Computed values

tetragonal Pt5AlSi [P4/mmm]
functional: DFT-r2SCAN
cell volume V: 105.5 Å³
number of formula units Z: 1
volume per atom: 15.07 Å³

tetragonal CdHgTe2 [P-4m2]
functional: RPBE
conventional cell volume: 153.1 Å³
number of atoms in the cell: 4

monoclinic RaMnO2 [P2_1/c]
functional: r2SCAN+U
unit cell volume (16 atoms): 283.5 Å³

orthorhombic SrNi5P2 [Immm]
functional: DFT-r2SCAN
cell volume: 217.4 Å³
number of atoms in the cell: 16

monoclinic Rb2Ra2O3 [C2/m]
functional: DFT-HSE06
volume of the conventional unit cell: 382.2 Å³
number of formula units Z: 2

NiIr5P [P4/mmm]
functional: DFT-r2SCAN
cell volume V (Z = 1): 97.79 Å³

Cu2CdSiS4 [I-42m]
functional: DFT-PBEsol
volume of the unit cell: 298.3 Å³
number of formula units Z: 2
volume per atom: 18.64 Å³

Cs2Pd3(P2O7)2 [Cmc21]
functional: DFT-r2SCAN
volume of the conventional unit cell (92 atoms): 1574 Å³

triclinic C13H18N2O4S [P-1]
functional: r2SCAN+rVV10
cell volume: 671.1 Å³
number of atoms in the cell: 76

monoclinic Mg4AsPN6 [Cm]
functional: DFT-r2SCAN
unit cell volume (Z = 2): 273.1 Å³

triclinic C4H6O2S2 [P-1]
functional: r2SCAN+rVV10
unit cell volume: 289.8 Å³
number of atoms in the cell: 28

Ta2V4FeIr [Pm]
functional: r2SCAN+rVV10
unit cell volume: 112.6 Å³
number of formula units Z: 1

hexagonal dicalcium silicide [P6_3/mmc]
functional: DFT-PBE
volume of the conventional unit cell (Z = 2): 157.4 Å³

trigonal LaBiGa2O6 [P-3m1]
functional: DFT-r2SCAN
unit cell volume (Z = 1): 138.2 Å³

hausmannite (manganomanganic oxide)
functional: r2SCAN+U
unit cell volume (Z = 4): 316.7 Å³

orthorhombic CoFe [Cmme]
functional: MACE-MPA-0 (machine-learned potential)
unit cell volume (8 atoms): 92.54 Å³

cubic Rb2SnH6 [Fm-3m]
functional: DFT-r2SCAN
volume of the conventional unit cell: 624.6 Å³
number of atoms in the cell: 36
volume per atom: 17.35 Å³

hexagonal lutecium [P6_3/mmc]
functional: DFT-PBEsol
cell volume (2 atoms): 55.72 Å³

cubic MnFe7 [Fm-3m]
functional: DFT-HSE06
conventional cell volume (Z = 4): 422.6 Å³

Ca5NbO6 [C2/m]
functional: r2SCAN+D3(BJ)-ATM
unit cell volume: 309.6 Å³
number of formula units Z: 2

trigonal CsKGe2P2 [P3m1]
functional: LAK
unit cell volume (6 atoms): 168.2 Å³

tetragonal LiYO2 [I41/amd]
functional: HSEsol+SOC
unit cell volume (16 atoms): 199.0 Å³

tetragonal Sr2Pt3GaSi4 [P-4m2]
functional: DFT-r2SCAN
unit-cell volume: 184.9 Å³
number of formula units Z: 1

BaCu4N2 [R-3m]
functional: DFT-r2SCAN
cell volume V (hexagonal axes, 21 atoms): 340.6 Å³